Calculated properties

Calculations on the tetragonal SnO(001)/cubic K2O(111) interface with r2SCAN+rVV10 with HSE06 band edges yield a ΔEv (SnO relative to K2O) of 0.22 eV and a ΔEc (SnO relative to K2O) of -2.75 eV. With r2SCAN+rVV10 with HSE06 band edges, we obtain for the cubic RbCl(100)/monoclinic TaON(100) interface, coincidence cell 2 a ΔEv (RbCl relative to TaON) of -0.231 eV and a ΔEc (RbCl relative to TaON) of 2.98 eV. Calculations on the rhombohedral RbLaS2(10-14)/rhombohedral Al2O3(0001) interface with r2SCAN+rVV10 with HSE06 band edges yield a ΔEv (RbLaS2 relative to Al2O3) of 3.06 eV and a ΔEc (RbLaS2 relative to Al2O3) of -1.71 eV. With r2SCAN+rVV10 with HSE06 band edges, we obtain for Fdd2 Ba3P4(110) on Fm-3m PbS(100) a ΔEv (Ba3P4 relative to PbS) of -0.157 eV and a ΔEc (Ba3P4 relative to PbS) of 0.470 eV. With r2SCAN+rVV10 with HSE06 band edges, we obtain for Pbcn MgNb2O6(100) on R3m MoS2(0001) a ΔEv (MgNb2O6 relative to MoS2) of 0.06 eV and a ΔEc (MgNb2O6 relative to MoS2) of 3.83 eV. With r2SCAN+rVV10 with HSE06 band edges, we obtain for the SiC(110) (F-43m)/trigonal TiS2(0001) interface a ΔEv (SiC relative to TiS2) of -0.48 eV and a ΔEc (SiC relative to TiS2) of 1.13 eV. Calculations on the cubic CdS(110)/tetragonal ScVO4(101) interface with r2SCAN+rVV10 with HSE06 band edges yield a ΔEv (CdS relative to ScVO4) of 1.80 eV and a ΔEc (CdS relative to ScVO4) of -0.23 eV. Calculations on the cubic Rb2SnCl6(111)/cubic Cs2PtCl6(111) interface with r2SCAN+rVV10 with HSE06 band edges yield a ΔEv (Rb2SnCl6 relative to Cs2PtCl6) of -0.224 eV and a ΔEc (Rb2SnCl6 relative to Cs2PtCl6) of 0.396 eV. Calculations on the tetragonal YPO4(110)/hexagonal ZnO(11-20) interface with r2SCAN+rVV10 with HSE06 band edges yield a ΔEv (YPO4 relative to ZnO) of -1.53 eV and a ΔEc (YPO4 relative to ZnO) of 3.82 eV. With r2SCAN+rVV10 with HSE06 band edges, we obtain for the cubic RuSi(100)/trirutile-type MgTa2O6(100) interface a ΔEv (RuSi relative to MgTa2O6) of 3.16 eV and a ΔEc (RuSi relative to MgTa2O6) of -0.59 eV. Calculations on P-3m1 CaMg2N2(10-11) on P-3m1 SrMg2N2(10-11), fit 3 with r2SCAN+rVV10 with HSE06 band edges yield a ΔEv (CaMg2N2 relative to SrMg2N2) of -0.0902 eV and a ΔEc (CaMg2N2 relative to SrMg2N2) of 0.271 eV. With r2SCAN+rVV10 with HSE06 band edges, we obtain for the hexagonal Si3N4(10-10)/cubic BAs(110) interface a ΔEv (Si3N4 relative to BAs) of -1.16 eV and a ΔEc (Si3N4 relative to BAs) of 2.88 eV. With r2SCAN+rVV10 with HSE06 band edges, we obtain for the tetragonal CdGeAs2(110)/tetragonal InGaP2(112) [zincblende (110)] interface (remark: not checked against measurements) a ΔEv (CdGeAs2 relative to InGaP2) of 0.45 eV and a ΔEc (CdGeAs2 relative to InGaP2) of -0.88 eV. Calculations on R-3m RbSmSe2(0001) on Pnma BaBr2(001), fit 2 with r2SCAN+rVV10 with HSE06 band edges (remark: 4f levels left out) yield a ΔEv (RbSmSe2 relative to BaBr2) of 2.56 eV and a ΔEc (RbSmSe2 relative to BaBr2) of -0.122 eV. With r2SCAN+rVV10 with HSE06 band edges, we obtain for the cubic CaO(100)/cubic OsSi(100) interface a ΔEv (CaO relative to OsSi) of -3.50 eV and a ΔEc (CaO relative to OsSi) of 1.02 eV. Calculations on the cubic SrO(100)/tetragonal InGaAs2(001) [zincblende (100)] interface with r2SCAN+rVV10 with HSE06 band edges yield a ΔEv (SrO relative to InGaAs2) of -2.85 eV and a ΔEc (SrO relative to InGaAs2) of 1.37 eV. Calculations on F-43m CdS(100) on Pmmm KAuO2(010) with r2SCAN+rVV10 with HSE06 band edges yield a ΔEv (CdS relative to KAuO2) of 0.424 eV and a ΔEc (CdS relative to KAuO2) of -0.366 eV. With r2SCAN+rVV10 with HSE06 band edges, we obtain for the cubic CrN(100)/ReO3-type UO3(100) interface a ΔEv (CrN relative to UO3) of 0.82 eV and a ΔEc (CrN relative to UO3) of 0.11 eV. Calculations on the cubic Lu2Ti2O7(100)/orthorhombic Ba2ZnBi2(010) interface with r2SCAN+rVV10 with HSE06 band edges yield a ΔEv (Lu2Ti2O7 relative to Ba2ZnBi2) of -4.08 eV and a ΔEc (Lu2Ti2O7 relative to Ba2ZnBi2) of 0.164 eV. Calculations on the cubic LiCl(100)/tetragonal Ga2AsP(001) [zincblende (100)] interface with r2SCAN+rVV10 with HSE06 band edges yield a ΔEv (LiCl relative to Ga2AsP) of -3.77 eV and a ΔEc (LiCl relative to Ga2AsP) of 2.37 eV. Calculations on Fm-3m NdN(100) on F-43m InP(100) with r2SCAN+rVV10 with HSE06 band edges (remark: 4f levels left out) yield a ΔEv (NdN relative to InP) of -0.0953 eV and a ΔEc (NdN relative to InP) of -0.982 eV. Calculations on the orthorhombic Zn2SnO4(011) [spinel (111)]/chalcopyrite MgGeP2(100) interface with r2SCAN+rVV10 with HSE06 band edges yield a ΔEv (Zn2SnO4 relative to MgGeP2) of -1.04 eV and a ΔEc (Zn2SnO4 relative to MgGeP2) of -0.306 eV. With HSE, we obtain for the tetragonal AlGaAs2(112) [zincblende (110)]/tetragonal InGaAs2(100) [zincblende (110)] interface, coincidence cell 4 (remark: not checked against measurements) a ΔEv (AlGaAs2 relative to InGaAs2) of -0.45 eV and a ΔEc (AlGaAs2 relative to InGaAs2) of 0.73 eV. With r2SCAN+rVV10 with HSE06 band edges, we obtain for the orthorhombic V2MoO8(010)/cubic GaP(110) interface a ΔEv (V2MoO8 relative to GaP) of -0.89 eV and a ΔEc (V2MoO8 relative to GaP) of -1.15 eV. Calculations on the orthorhombic FeP2(010)/orthorhombic Si2N2O(110) interface with r2SCAN+rVV10 with HSE06 band edges yield a ΔEv (FeP2 relative to Si2N2O) of 1.37 eV and a ΔEc (FeP2 relative to Si2N2O) of -3.67 eV. With r2SCAN+rVV10 with HSE06 band edges, we obtain for the rhombohedral NaTmS2(0001)/tetragonal CuAlSe2(101) interface (remark: 4f levels left out) a ΔEv (NaTmS2 relative to CuAlSe2) of 1.75 eV and a ΔEc (NaTmS2 relative to CuAlSe2) of 2.60 eV. With r2SCAN+rVV10 with HSE06 band edges, we obtain for the orthorhombic KO(010)/B1 MgO(100) interface a ΔEv (KO relative to MgO) of 1.14 eV and a ΔEc (KO relative to MgO) of -1.31 eV. With HSE, we obtain for the B3 BeTe(110)/cubic GaP(110) interface a ΔEv (BeTe relative to GaP) of 0.45 eV.